Compound	Symmetry	Case	Theory	Remark	γ_surf [J/m2]
N2 Se1 U2	P-3m1	(10-10)-oriented surface, terminated by half a plane of UN over half a plane of UN and Se	r2SCAN meta-GGA	-	1.19
gold indium iodide AuInI4	P2_1/m	(001)-oriented surface	r²SCAN+rVV10	-	0.10
Au-Al compound AuAl8	I4/mmm	(001)-oriented surface, 8.0 Å slab	GGA-PBEsol	-	1.10
Ta-W compound Ta5W	Cmmm	(010)-oriented surface, 6.9 Å slab	BEEF-vdW	doubtful: it includes the strain energy of another functional's geometry	2.62
V-Mo-Mn compound V4MoMn	P4/mmm	(111)-oriented surface	r2SCAN meta-GGA	-	2.71
barium silver antimonide BaAg4Sb2	P4_2/mnm	(100)-oriented surface, 8.5 Å slab	r²SCAN+SOC	-	0.53
zirconium silicon telluride	P4/nmm	(001)-oriented surface	r2SCAN meta-GGA	-	0.07
NdOs3IrSb12	R-3	(10-11) surface	r2SCAN meta-GGA	may be polar	1.15
Cu2 Se2 Si1 Te2 Zn1	C2	(100)-oriented surface	r2SCAN meta-GGA	may be polar	0.70
bismuth antimonide Bi3Sb	R-3m	(0001)-oriented surface	r²SCAN+rVV10	-	0.31
Rb2MgZn2Si2H10	C2/m	(11-1) surface	r2SCAN meta-GGA	perhaps lowered by a distortion	0.21
Li-Fe-Ga compound LiFe2Ga4	I4/mmm	(101)-oriented surface	r2SCAN meta-GGA	-	0.89
bismuth titanium tantalum oxide BiTiTaO6	P-31c	(10-10)-oriented surface, terminated by half a plane of Bi2O4 over TiTa	r2SCAN meta-GGA	-	0.95
potassium gadolinium double molybdate	P-1	(01-1)-oriented surface, terminated by O over 2 O	r2SCAN meta-GGA	-	0.42
NaBi15O8F32	P1	(001) surface	r²SCAN+rVV10	may be polar	0.47
rhodium platinum germanide Rh16Pt7Ge	Cm	(201)-oriented surface	r2SCAN meta-GGA	-	2.39